Calculated properties

CrNb2CN2 in Immm by r2SCAN => net magnetic moment μ 0.0 μ_B/atom